Computed values

With r2SCAN meta-GGA, we obtain for Mg₂Zn₃Al [R3̄m, #166] an unscreened free-electron (Drude) plasma energy of 6.87 eV, an unscreened plasma energy (minimum over polarisation directions) of 6.80 eV, a lowest-energy plasmon of 12.72 eV, a negative of the ratio of the real to the imaginary part of the permittivity at 633 nm of 1.1, a total solar absorptance of an opaque surface of 18 % and a visible light transmission (VLT) through a 10 nm film of 12 %.

With r2SCAN meta-GGA, we obtain for CaRhPdIn [F4̄3m, #216] an unscreened free-electron (Drude) plasma energy of 4.67 eV, a lowest-energy plasmon of 7.48 eV, a negative of the ratio of the real to the imaginary part of the permittivity at 633 nm of 0.25, a total solar absorptance of an opaque surface of 37 %, a visible light transmission (VLT) through a 10 nm film of 30 % and an average interband ε₂ between 800 and 2500 nm of 29.

Calculations on MnCoRuAl [F4̄3m, #216] with r2SCAN meta-GGA yield an unscreened free-electron (Drude) plasma energy of 3.21 eV, a lowest-energy plasmon of 18.98 eV, a total solar absorptance of an opaque surface of 45 %, a visible light transmission (VLT) through a 10 nm film of 17 % and an average interband ε₂ between 800 and 2500 nm of 29.

With r2SCAN meta-GGA, we obtain for CrMnRuGe [F-43m] an unscreened free-electron (Drude) plasma energy of 3.77 eV, a lowest-energy plasmon of 19.23 eV, a total solar absorptance of an opaque surface of 52 %, a visible light transmission (VLT) through a 10 nm film of 22 % and an average interband ε₂ between 800 and 2500 nm of 12.

Calculations on LaRuZn₂ [P2₁/m, #11] with r2SCAN meta-GGA yield an unscreened free-electron (Drude) plasma energy of 3.26 eV, an unscreened plasma energy (minimum over polarisation directions) of 2.91 eV, a lowest-energy plasmon of 12.46 eV, a total solar absorptance of an opaque surface of 42 %, a visible light transmission (VLT) through a 10 nm film of 23 % and a width of the energy range where the principal components of Re ε differ in sign of 0.00 eV.

Calculations on Ti3Zn2Ga4 [C2/m] with r2SCAN meta-GGA yield an unscreened free-electron (Drude) plasma energy of 3.07 eV, an unscreened plasma energy (minimum over polarisation directions) of 1.85 eV, a lowest-energy plasmon of 15.47 eV, a total solar absorptance of an opaque surface of 49 %, a visible light transmission (VLT) through a 10 nm film of 30 % and a width of the energy range where the principal components of Re ε differ in sign of 0.00 eV.

Calculations on BaPt₂In₉ [P6/mmm, #191] with r2SCAN meta-GGA yield an unscreened free-electron (Drude) plasma energy of 3.52 eV, an unscreened plasma energy (minimum over polarisation directions) of 3.45 eV, a lowest-energy plasmon of 11.43 eV, a negative of the ratio of the real to the imaginary part of the permittivity at 633 nm of 0.68, a total solar absorptance of an opaque surface of 31 % and a visible light transmission (VLT) through a 10 nm film of 19 %.

With r2SCAN meta-GGA, we obtain for Zr4CuAl2 [I4mm] an unscreened free-electron (Drude) plasma energy of 3.29 eV, an unscreened plasma energy (minimum over polarisation directions) of 2.62 eV, a lowest-energy plasmon of 16.10 eV, a negative of the ratio of the real to the imaginary part of the permittivity at 633 nm of 0.21, a total solar absorptance of an opaque surface of 39 % and a visible light transmission (VLT) through a 10 nm film of 25 %.

Calculations on Ag₈In [I4/mmm, #139] with r2SCAN meta-GGA yield an unscreened free-electron (Drude) plasma energy of 7.80 eV, an unscreened plasma energy (minimum over polarisation directions) of 7.68 eV, a negative of the ratio of the real to the imaginary part of the permittivity at 633 nm of 6.2, a total solar absorptance of an opaque surface of 12 %, a visible light transmission (VLT) through a 10 nm film of 52 % and a width of the energy range where the principal components of Re ε differ in sign of 0.00 eV.

Calculations on Ba₃Au₂In₉ [Immm, #71] with r2SCAN meta-GGA yield an unscreened free-electron (Drude) plasma energy of 3.50 eV, an unscreened plasma energy (minimum over polarisation directions) of 3.30 eV, a lowest-energy plasmon of 10.36 eV, a negative of the ratio of the real to the imaginary part of the permittivity at 633 nm of 0.26, a total solar absorptance of an opaque surface of 36 % and a visible light transmission (VLT) through a 10 nm film of 20 %.

Calculations on HfIr₃Al₂ [P4/mmm, #123] with r2SCAN meta-GGA yield an unscreened free-electron (Drude) plasma energy of 5.90 eV, an unscreened plasma energy (minimum over polarisation directions) of 5.64 eV, a lowest-energy plasmon of 23.39 eV, a total solar absorptance of an opaque surface of 47 %, a visible light transmission (VLT) through a 10 nm film of 25 % and a width of the energy range where the principal components of Re ε differ in sign of 0.00 eV.

Calculations on CaPtGeSi₂ [I4mm, #107] with r2SCAN meta-GGA yield an unscreened free-electron (Drude) plasma energy of 4.52 eV, an unscreened plasma energy (minimum over polarisation directions) of 4.05 eV, a lowest-energy plasmon of 16.44 eV, a total solar absorptance of an opaque surface of 42 %, a visible light transmission (VLT) through a 10 nm film of 31 % and a width of the energy range where the principal components of Re ε differ in sign of 0.00 eV.

Calculations on Mg₃Pd [Pnma, #62] with r2SCAN meta-GGA yield an unscreened free-electron (Drude) plasma energy of 5.78 eV, an unscreened plasma energy (minimum over polarisation directions) of 5.10 eV, a lowest-energy plasmon of 9.91 eV, a negative of the ratio of the real to the imaginary part of the permittivity at 633 nm of 2.0, a total solar absorptance of an opaque surface of 17 % and a visible light transmission (VLT) through a 10 nm film of 33 %.

Calculations on Ca₂YPd₂ [P4/mbm, #127] with r2SCAN meta-GGA yield an unscreened free-electron (Drude) plasma energy of 2.80 eV, an unscreened plasma energy (minimum over polarisation directions) of 2.58 eV, a lowest-energy plasmon of 9.76 eV, a negative of the ratio of the real to the imaginary part of the permittivity at 633 nm of 0.28, a total solar absorptance of an opaque surface of 43 % and a visible light transmission (VLT) through a 10 nm film of 36 %.

With r2SCAN meta-GGA, we obtain for Pd₆ZnSb [P4/mmm, #123] an unscreened free-electron (Drude) plasma energy of 3.87 eV, an unscreened plasma energy (minimum over polarisation directions) of 3.69 eV, a negative of the ratio of the real to the imaginary part of the permittivity at 633 nm of 0.31, a total solar absorptance of an opaque surface of 36 %, a visible light transmission (VLT) through a 10 nm film of 16 % and a width of the energy range where the principal components of Re ε differ in sign of 0.00 eV.

Calculations on MoMnPt₂ [P4/mmm, #123] with r2SCAN meta-GGA yield an unscreened free-electron (Drude) plasma energy of 3.07 eV, an unscreened plasma energy (minimum over polarisation directions) of 2.03 eV, a lowest-energy plasmon of 11.89 eV, a total solar absorptance of an opaque surface of 37 %, a visible light transmission (VLT) through a 10 nm film of 12 % and a width of the energy range where the principal components of Re ε differ in sign of 0.00 eV.

Calculations on Sr₄AgAuN [Cmcm, #63] with r2SCAN meta-GGA yield an unscreened free-electron (Drude) plasma energy of 2.67 eV, an unscreened plasma energy (minimum over polarisation directions) of 2.35 eV, a lowest-energy plasmon of 6.46 eV, a total solar absorptance of an opaque surface of 54 %, a visible light transmission (VLT) through a 10 nm film of 56 % and a width of the energy range where the principal components of Re ε differ in sign of 0.00 eV.

Calculations on AgBi₂SnSe₄ [P2/m, #10] with r2SCAN+rVV10 yield an unscreened free-electron (Drude) plasma energy of 3.89 eV, an unscreened plasma energy (minimum over polarisation directions) of 3.06 eV, a lowest-energy plasmon of 15.76 eV, a total solar absorptance of an opaque surface of 43 %, a visible light transmission (VLT) through a 10 nm film of 13 % and a width of the energy range where the principal components of Re ε differ in sign of 0.12 eV.

Calculations on Au₂PdGa [Fmmm, #69] with r2SCAN meta-GGA yield an unscreened free-electron (Drude) plasma energy of 5.47 eV, an unscreened plasma energy (minimum over polarisation directions) of 4.87 eV, a negative of the ratio of the real to the imaginary part of the permittivity at 633 nm of 0.61, a total solar absorptance of an opaque surface of 35 %, a visible light transmission (VLT) through a 10 nm film of 27 % and a width of the energy range where the principal components of Re ε differ in sign of 0.00 eV.

With r2SCAN meta-GGA, we obtain for MgTi₄Rh₅ [P4/mmm, #123] an unscreened free-electron (Drude) plasma energy of 4.21 eV, an unscreened plasma energy (minimum over polarisation directions) of 1.74 eV, a lowest-energy plasmon of 11.51 eV, a total solar absorptance of an opaque surface of 45 %, a visible light transmission (VLT) through a 10 nm film of 28 % and a width of the energy range where the principal components of Re ε differ in sign of 0.00 eV.

Calculations on Hf₆NiGe₂ [P6̄2m, #189] with r2SCAN meta-GGA yield an unscreened free-electron (Drude) plasma energy of 3.51 eV, an unscreened plasma energy (minimum over polarisation directions) of 2.12 eV, a lowest-energy plasmon of 18.49 eV, a negative of the ratio of the real to the imaginary part of the permittivity at 633 nm of 0.02, a total solar absorptance of an opaque surface of 45 % and a visible light transmission (VLT) through a 10 nm film of 25 %.

With r2SCAN meta-GGA, we obtain for HoPdGa₂ [Cmcm, #63] an unscreened free-electron (Drude) plasma energy of 4.47 eV, an unscreened plasma energy (minimum over polarisation directions) of 4.37 eV, a lowest-energy plasmon of 14.18 eV, a negative of the ratio of the real to the imaginary part of the permittivity at 633 nm of 0.10, a total solar absorptance of an opaque surface of 43 % and a visible light transmission (VLT) through a 10 nm film of 27 %.

Calculations on Y₃PN₅ [I4/mcm, #140] with r2SCAN meta-GGA yield an unscreened free-electron (Drude) plasma energy of 2.54 eV, an unscreened plasma energy (minimum over polarisation directions) of 2.46 eV, a lowest-energy plasmon of 1.35 eV, a transparency window width above the plasmon energy of 0.00 eV, a total solar absorptance of an opaque surface of 73 % and a visible light transmission (VLT) through a 10 nm film of 87 %.

With r2SCAN meta-GGA, we obtain for CoGa₂ [I4/mmm, #139] an unscreened free-electron (Drude) plasma energy of 3.00 eV, a lowest-energy plasmon of 15.33 eV, a negative of the ratio of the real to the imaginary part of the permittivity at 633 nm of 0.05, a total solar absorptance of an opaque surface of 42 %, a visible light transmission (VLT) through a 10 nm film of 30 % and an average interband ε₂ between 800 and 2500 nm of 46.

With r2SCAN meta-GGA, we obtain for NbV₂ [Fd3̄m, #227] an unscreened free-electron (Drude) plasma energy of 3.32 eV, a lowest-energy plasmon of 10.24 eV, a total solar absorptance of an opaque surface of 37 %, a visible light transmission (VLT) through a 10 nm film of 11 % and an average interband ε₂ between 800 and 2500 nm of 48.

With r2SCAN meta-GGA, we obtain for CaNi2Si2 [P4/nmm] an unscreened free-electron (Drude) plasma energy of 5.11 eV, an unscreened plasma energy (minimum over polarisation directions) of 3.66 eV, a lowest-energy plasmon of 16.58 eV, a negative of the ratio of the real to the imaginary part of the permittivity at 633 nm of 0.56, a total solar absorptance of an opaque surface of 35 % and a visible light transmission (VLT) through a 10 nm film of 39 %.

Calculations on CoNiZnAl [F4̄3m, #216] with r2SCAN meta-GGA yield an unscreened free-electron (Drude) plasma energy of 4.83 eV, a lowest-energy plasmon of 17.01 eV, a negative of the ratio of the real to the imaginary part of the permittivity at 633 nm of 0.40, a total solar absorptance of an opaque surface of 42 %, a visible light transmission (VLT) through a 10 nm film of 31 % and an average interband ε₂ between 800 and 2500 nm of 24.

Calculations on Ca₃PdSi₃ [Cmcm, #63] with r2SCAN meta-GGA yield an unscreened free-electron (Drude) plasma energy of 1.82 eV, an unscreened plasma energy (minimum over polarisation directions) of 1.08 eV, a lowest-energy plasmon of 14.27 eV, a total solar absorptance of an opaque surface of 51 %, a visible light transmission (VLT) through a 10 nm film of 30 % and a width of the energy range where the principal components of Re ε differ in sign of 0.00 eV.

With r2SCAN meta-GGA, we obtain for La₂Zn₁₇ [R3̄m, #166] an unscreened free-electron (Drude) plasma energy of 4.07 eV, an unscreened plasma energy (minimum over polarisation directions) of 4.01 eV, a lowest-energy plasmon of 12.40 eV, a negative of the ratio of the real to the imaginary part of the permittivity at 633 nm of 0.10, a total solar absorptance of an opaque surface of 33 % and a visible light transmission (VLT) through a 10 nm film of 11 %.

Calculations on MgPtGa₅ [P4/mmm, #123] with r2SCAN meta-GGA yield an unscreened free-electron (Drude) plasma energy of 6.70 eV, a lowest-energy plasmon of 14.24 eV, a negative of the ratio of the real to the imaginary part of the permittivity at 633 nm of 0.82, a total solar absorptance of an opaque surface of 25 %, a visible light transmission (VLT) through a 10 nm film of 15 % and a width of the energy range where the principal components of Re ε differ in sign of 0.00 eV.

With r2SCAN meta-GGA, we obtain for Ca2PdGa6 [P-3m1] an unscreened free-electron (Drude) plasma energy of 5.25 eV, an unscreened plasma energy (minimum over polarisation directions) of 5.09 eV, a lowest-energy plasmon of 13.74 eV, a negative of the ratio of the real to the imaginary part of the permittivity at 633 nm of 0.74, a total solar absorptance of an opaque surface of 30 % and a visible light transmission (VLT) through a 10 nm film of 25 %.

Calculations on Cu₅GeP [P4/mmm, #123] with r2SCAN meta-GGA yield an unscreened free-electron (Drude) plasma energy of 6.06 eV, an unscreened plasma energy (minimum over polarisation directions) of 5.59 eV, a lowest-energy plasmon of 16.59 eV, a negative of the ratio of the real to the imaginary part of the permittivity at 633 nm of 0.09, a total solar absorptance of an opaque surface of 41 % and a visible light transmission (VLT) through a 10 nm film of 45 %.